{"formula": "TiCl3", "sg": "R-3c", "xc": "rev-vdW-DF2", "volume of the conventional unit cell (hexagonal axes, Z = 6) [Å³]": 521.8}
{"formula": "CdCu7S5Se3", "sg": "P3m1, #156", "xc": "SevenNet-0 (machine-learned potential)", "cell volume V [Å³]": 315.6, "number of formula units Z": 1}
{"formula": "HfMoZn intermetallic", "sg": "Imma, #74", "xc": "DFT (r2SCAN)", "unit cell volume (Z = 4) [Å³]": 204.4}
{"formula": "TaI3Cl2", "sg": "P-1, #2", "xc": "r²SCAN+rVV10", "cell volume (Z = 2) [Å³]": 419.8}
{"formula": "alpha-SnF2", "sg": "C2/c", "xc": "r²SCAN+rVV10", "conventional cell volume (Z = 16) [Å³]": 800.6}
{"formula": "Rh2B", "sg": "Pnma", "xc": "DFT (r2SCAN)", "unit cell volume (Z = 4) [Å³]": 137.6}
{"formula": "Ra3Sm4O9", "sg": "R32", "xc": "DFT (r2SCAN)", "volume of the unit cell (hexagonal axes) [Å³]": 900.0, "number of formula units Z": 3}
{"formula": "InSnCu4 intermetallic", "sg": "F-43m, #216", "xc": "MS0", "unit-cell volume [Å³]": 351.8, "number of formula units Z": 4}
{"formula": "rubidium scandium vanadium chloride RbScVCl6", "sg": "P-31c, #163", "xc": "r²SCAN+U+rVV10", "volume of the unit cell [Å³]": 521.1, "number of formula units Z": 2}
{"formula": "barium mercury zinc arsenide Ba4HgZnAs4", "sg": "I222, #23", "xc": "r²SCAN+rVV10", "unit cell volume [Å³]": 629.4, "number of formula units Z": 2, "volume per atom [Å³]": 31.47}
{"formula": "calcium rhodium silicide CaRh2Si2", "sg": "I4/mmm, #139", "xc": "DFT (r2SCAN)", "unit cell volume (10 atoms) [Å³]": 166.0, "volume per atom [Å³]": 16.60}
{"formula": "sodium cerium manganese sulfide Na4Ce3MnS8", "sg": "R-3m, #166", "xc": "DFT (r2SCAN)", "conventional cell volume (hexagonal axes) [Å³]": 1118, "number of atoms in the cell": 48, "volume per atom [Å³]": 23.29}